Simulation summary

BeO in P4_2/mnm was studied in DFT-PBEsol, where its unit cell volume (Z = 4) equals 57.27 Å³.

Na2ZnSiS4 in I-4 was studied in DFT-r2SCAN, where its unit cell volume (16 atoms) equals 352.4 Å³.

Within DFT-r2SCAN, NaBaIrH6 in F-43m is found to have a unit cell volume (Z = 4) of 472.0 Å³.

Within DFT-r2SCAN, UO3 in P2_12_12_1 is found to have a unit cell volume of 215.9 Å³ and a number of atoms in the cell of 16.

CsKPdBr4 in I-4m2 was studied in DFT-r2SCAN, where its unit cell volume (Z = 2) equals 550.0 Å³ and its volume per atom equals 39.28 Å³.

Within r²SCAN+rVV10, RbSnIBr2 in P4/mbm is found to have a unit cell volume (Z = 2) of 386.6 Å³ and a volume per atom of 38.66 Å³.

Within SevenNet-0 (machine-learned potential), BaCa2PbO in P4/mmm is found to have a unit cell volume (5 atoms) of 138.5 Å³ and a volume per atom of 27.69 Å³.

Within DFT-HSE06, Li3VSSe3 in R3m is found to have a unit cell volume (hexagonal axes, Z = 3) of 690.2 Å³.

Mg4In2AsPN8 in Pm was studied in PET-OMat-S (machine-learned potential), where its unit cell volume (Z = 1) equals 203.2 Å³.

Within PET-MAD-S 1.6 (machine-learned potential), Mg4InSn in P4/mmm is found to have a unit cell volume (Z = 1) of 154.6 Å³.

SrCuGe in Imm2 was studied in DFT-r2SCAN, where its unit cell volume equals 261.5 Å³ and its number of formula units Z equals 4.

Within DFT-r2SCAN, NiAg5Au2In16 in I222 is found to have a unit cell volume (48 atoms) of 1051 Å³ and a volume per atom of 21.89 Å³.

Ca2CrRhO6 in P2_1/c was studied in r²SCAN+U, where its unit cell volume (Z = 2) equals 218.2 Å³ and its volume per atom equals 10.91 Å³.

CuMn2InTe4 in I-42m was studied in DFT-HSE06, where its unit cell volume equals 503.7 Å³ and its number of atoms in the cell equals 16.

Cs2La2Ti3O10 in P21/c was studied in DFT-r2SCAN, where its unit cell volume (34 atoms) equals 496.4 Å³.

LiCd2GaS4 in I-4 was studied in r²SCANh, where its unit cell volume (16 atoms) equals 357.6 Å³.

Within DFT-r2SCAN, YPt5Si2 in Immm is found to have a unit cell volume (Z = 2) of 263.4 Å³.

GaBiSe2 in C2/m was studied in DFT-PBEsol, where its unit cell volume equals 200.5 Å³, its number of formula units Z equals 2 and its volume per atom equals 25.06 Å³.

AuPdSn in F-43m was studied in N12, where its unit cell volume (12 atoms) equals 248.6 Å³.

fcc Ni was studied in DFT-PBEsol, where its unit cell volume (4 atoms) equals 41.53 Å³.

Ti15NbN8 in Imm2 was studied in DFT-r2SCAN, where its unit cell volume (48 atoms) equals 593.3 Å³.

Within DFT-r2SCAN, Mg2AlNbO6 in R3 is found to have a unit cell volume (hexagonal axes) of 305.4 Å³, a number of formula units Z of 3 and a volume per atom of 10.18 Å³.

Within r²SCAN+rVV10, U(BO3)2 in C2/m is found to have a unit cell volume of 246.4 Å³, a number of atoms in the cell of 18 and a volume per atom of 13.69 Å³.

Within SevenNet-l3i5 (machine-learned potential), Sn2ZnO3 in C2/m is found to have a unit cell volume of 433.0 Å³, a number of atoms in the cell of 24 and a volume per atom of 18.04 Å³.

PdAuSn8 in C222 was studied in DFT-PBE, where its unit cell volume equals 513.2 Å³ and its number of atoms in the cell equals 20.

ordered MgSe0.1S0.1Te0.8 in C222 was studied in DFT-PBEsol, where its unit cell volume equals 1253 Å³ and its number of atoms in the cell equals 40.

MnNiSn in Cmcm was studied in DFT-PBEsol, where its unit cell volume (Z = 4) equals 172.3 Å³.

Within SCC-DFTB (tight binding), Ag in Fm-3m is found to have a unit cell volume (4 atoms) of 77.04 Å³.

Within r²SCAN+U, MgCr2O4 in Cmcm is found to have a unit cell volume of 262.4 Å³, a number of formula units Z of 4 and a volume per atom of 9.370 Å³.

TaPtSe4 in P2/m was studied in r²SCAN+D3(BJ), where its unit cell volume equals 136.2 Å³ and its number of atoms in the cell equals 6.

K4Au7Ge2 in R-3m was studied in DFT-r2SCAN, where its unit cell volume (hexagonal axes) equals 1029 Å³ and its number of formula units Z equals 3.

FeAlB in Pmma was studied in DFT-r2SCAN, where its unit cell volume equals 174.6 Å³, its number of formula units Z equals 6 and its volume per atom equals 9.700 Å³.